Calculated properties

Calculations on BaCaPCl in R3m with PET-MAD-S 1.6 (machine-learned potential) yield a unit cell volume (hexagonal axes, 12 atoms) of 364.4 Å³.
Calculations on lanthanum cobalt copper oxide (La2CoCuO6) in R-3, no. 148 with SevenNet-l3i5 (machine-learned potential) yield a unit cell volume (hexagonal axes) of 358.5 Å³ and a number of atoms in the cell of 30.
With MS0, we obtain for titanium selenide (TiSe2) in P21/c, no. 14 a unit cell volume (Z = 4) of 253.4 Å³.
Calculations on ordered Mg0.5Zn0.5Te in Fdd2, no. 43 with PET-OMat-S+D3(BJ) (machine-learned potential) yield a unit cell volume of 979.2 Å³ and a number of atoms in the cell of 32.